Formula  Space group  Theory  Result
Ba$_2$NbO$_6$Ti  Fm-3m  SevenNet-l3i5 (machine-learned potential)  unit cell volume 549.8 Å³; number of atoms in the cell 40; volume per atom 13.74 Å³
Ga$_2$In$_4$SSe$_5$  Cm  PBE+D3(BJ)  cell volume (Z = 2) 646.9 Å³
HfOSc  P4/nmm  r2SCAN  cell volume V (Z = 2) 89.29 Å³
Ni$_{13}$Pt$_{11}$  I4/mmm  r2SCAN  conventional cell volume 623.5 Å³; number of atoms in the cell 48
CrSBr  Pmmn  LDA  volume of the unit cell (Z = 2) 125.4 Å³
HfS$_6$VZr  P3m1  PBE+D3(BJ)  cell volume V 179.1 Å³; number of formula units Z 1
AlIn$_2$Ti$_3$  P4/mmm  r2SCAN  volume of the unit cell 108.7 Å³; number of atoms in the cell 6
AsBaLi  P-6m2  r²SCAN+rVV10  cell volume V 80.37 Å³; number of atoms in the cell 3
Ti8Mo4NiRh3  Pm-3m  PET-OMat-S (machine-learned potential)  cell volume 240.8 Å³; number of formula units Z 1
Heusler Co$_2$FeGe  Fm-3m  PBEsol  unit cell volume 180.2 Å³; number of atoms in the cell 16
CoPt$_3$Se$_8$  P-3m1  r²SCAN+rVV10  unit cell volume (12 atoms) 238.6 Å³; volume per atom 19.88 Å³
BaMg$_3$  Pmmm  MS-PBEl  volume of the conventional unit cell (4 atoms) 126.8 Å³; volume per atom 31.71 Å³